- germania (GeO$_{2}$) (I$\bar{4}$2d, No. 122): r²SCAN net magnetic moment 0.00 μB/formula unit